First-principles data

Calculations on hexagonal Al4SiC4 (+2.25% uniaxial strain along [11-20]) with r2SCAN yield a static permittivity of 14.9. Calculations on monoclinic MgSb2S4 [C2/m] with r²SCAN and r²SCAN+rVV10 yield a static permittivity of 17.4. Calculations on tetragonal NaTaF6 [P42/mcm] with PBEsol yield a static permittivity of 15.0. With HSEsol, we obtain for orthorhombic CsCuZnTiSe4 [Ama2] a static permittivity of 7.9. With PBEsol, we obtain for orthorhombic GaAl5As6 [Pmm2] (+2.4% biaxial strain in the (001) plane) (remark: doubtful) a static permittivity of 12.6. With PBEsol, we obtain for alpha-PbBiVO5 (-0.5% uniaxial strain along [001]) a static permittivity of 24.1. With r2SCAN, we obtain for NaCa2IO6 [P21/c] a static permittivity of 10.3. Calculations on Ag2Cr3Hf4Si3O24 [R32] with r2SCAN yield a static permittivity of 10.2. With r2SCAN, we obtain for SrAsF5 [Pbcm] a static permittivity of 12.9. Calculations on Ga4SnSb2Te [I-42m] with r²SCAN and r²SCAN+rVV10 yield a static permittivity of 17.4. With r²SCAN+D4, we obtain for α-B [R-3m] (+1.2% biaxial strain in the (0001) plane) a static permittivity of 9.2. Measurements on unstrained B (phase not stated) find a static permittivity of 12 (at radio frequencies, approximate). Calculations on tetragonal Hf2TiPt4Sb4 [I-42m] with r2SCAN yield a static permittivity of 19.3. Calculations on rhombohedral KNbO3 (+2% biaxial strain in the (11-20) plane, other dimensions held) with r²SCAN+D3(BJ) yield a static permittivity of 25.2. In the lab, unstrained KNbO3 (Amm2) shows a static permittivity of 700 (293 K, approximate value). With r2SCAN, we obtain for trigonal CsGeO6I [P312] a static permittivity of 7.1. Calculations on orthorhombic Cs2PdBi2 [Cmcm] with r²SCAN and r²SCAN+rVV10 yield a static permittivity of 13.6. With PBEsol, we obtain for ilmenite-type ZnSiO3 (at 2.5 GPa) a static permittivity of 12.7. With r²SCAN and HSE06, we obtain for rhombohedral MgPt3(SO4)6 [R3] a static permittivity of 6.8. Calculations on spinel Lu2CdSe4 with r²SCAN and r²SCAN+rVV10 yield a static permittivity of 13.2. With r2SCAN, we obtain for CeThTi6O16 [Cm] a static permittivity of 43.2. Calculations on anticotunnite Li2S (-1.5% biaxial strain in the (100) plane) with r²SCAN+D3(BJ) yield a static permittivity of 11.9. Calculations on tetragonal Sr2OSe [P4/nmm] with r²SCAN and r²SCAN+rVV10 yield a static permittivity of 14.0. Calculations on Na2W2O7 [Cmce] with HSE06+D3 (remark: D3 may have made this false) yield a static permittivity of 8.2. Experimentally, it has a static permittivity of 8.1 (ceramic, microwave frequency). Calculations on EuMgH4 [Cmc21] with r²SCAN and HSE06 yield a static permittivity of 12.0. With PBEsol, we obtain for trigonal CaMg5As4 [P-3m1] (remark: doubtful) a static permittivity of 19.5.